## RbMg₂Cd₂Sb₃ (Pmmm)
r2SCAN+rVV10 results
conventional cell volume (Z = 1): 245.3 Å³
volume per atom: 30.66 Å³

## Ga₂ScAl₃N₄P₂ (Cm)
PBEsol results
conventional cell volume: 342.9 Å³
number of formula units Z: 2
volume per atom: 14.29 Å³

## CoSi (Fm3̄m)
SevenNet-0 (machine-learned potential) results
conventional cell volume: 97.14 Å³
number of atoms in the cell: 8
volume per atom: 12.14 Å³

## MgZn₅S₄Te₂ (R3)
PET-OMat-S (machine-learned potential) results
conventional cell volume (hexagonal axes): 852.1 Å³
number of formula units Z: 3

## Ba₄Se₃ (R3̄m)
HSE06 results
conventional cell volume (hexagonal axes): 878.8 Å³
number of atoms in the cell: 21
volume per atom: 41.85 Å³

## NiPdGeSi (Pm)
LDA results
conventional cell volume (Z = 2): 107.8 Å³

## NaCl-type SnSe
vdW-DF-cx results
conventional cell volume: 213.5 Å³
number of formula units Z: 4

## Zr₂NbSnTe₈ (P2/m)
MACE-MPA-0 (machine-learned potential) results
remark: doubtful: it relaxed to a cell whose proportions differ from the given one's by over 8%
conventional cell volume: 399.7 Å³
number of atoms in the cell: 12